DFT results

| Crystal | Symmetry | Method | Result |
|---|---|---|---|
| C<sub>15</sub>H<sub>18</sub>N<sub>4</sub>O<sub>3</sub> | P2<sub>1</sub>, No. 4 | r2SCAN+rVV10 | mean atoms-in-molecules (AIM) basin volume for C 8.3 Å^3; mean atoms-in-molecules (AIM) basin volume for H 6.4 Å^3; mean atoms-in-molecules (AIM) basin volume for O 15.6 Å^3; mean atoms-in-molecules (AIM) basin volume for N 13.4 Å^3 |
| HfPt<sub>2</sub>Al<sub>3</sub> | Pmc2<sub>1</sub>, No. 26 | r2SCAN | mean atoms-in-molecules (AIM) basin volume for Hf 13.5 Å^3; mean atoms-in-molecules (AIM) basin volume for Pt 32.4 Å^3; mean atoms-in-molecules (AIM) basin volume for Al 7.3 Å^3 |